Simulation summary

Ca2 Cu2 Ga1 (#15) / SevenNet-0 (machine-learned potential) / unit cell volume (Z = 4): 418.5 Å³
Cs2Np2SnSe6 (C2/m) / r²SCAN+rVV10 / volume of the unit cell (Z = 2): 778.1 Å³
PdCoO$_{2}$ delafossite / DFT (PBE) / unit cell volume (hexagonal axes, Z = 3): 126.5 Å³ / volume per atom: 10.54 Å³
As2 Te2 W1 (#156) / r²SCAN+rVV10 / conventional cell volume (Z = 1): 129.7 Å³
Al3GaSnAs2Se (Cm) / DFT (r2SCAN) / cell volume (16 atoms): 397.8 Å³
wurtzite GaAs (#186) / PBE+D3(BJ) / unit cell volume: 92.57 Å³ / number of formula units Z: 2
zinc-blende CdS / hybrid DFT (HSE06) / unit-cell volume: 204.0 Å³ / number of formula units Z: 4
Cl6 Mg1 Na2 Sn1 (#146) / WC / conventional cell volume (hexagonal axes, 30 atoms): 749.6 Å³ / volume per atom: 24.99 Å³
Ge1 Pb2 Sn1 (#156) / DFT (LDA) / conventional cell volume (8 atoms): 256.8 Å³
Ge1 K1 P1 (#186) / PBEsol+D3 / unit cell volume (Z = 2): 144.9 Å³
Te7 Y1 (#221) / DFT (PBE) / cell volume V (8 atoms): 263.5 Å³ / volume per atom: 32.94 Å³
CsLiCdS2 (P3m1) / DFT (r2SCAN) / unit cell volume (5 atoms): 131.3 Å³
Cr4GeSe8 (F-43m) / DFT (r2SCAN) / cell volume V (52 atoms): 1155 Å³
Cs4 K2 P1 Sb1 (#187) / PET-MAD-S 1.6 (machine-learned potential) / volume of the conventional unit cell: 373.2 Å³ / number of atoms in the cell: 8
Al1 Ga1 O5 Si1 (#36) / DFT (PBEsol) / unit cell volume (Z = 4): 310.1 Å³
rock-salt SnAs (#225) / PW91 / volume of the unit cell (Z = 4): 201.0 Å³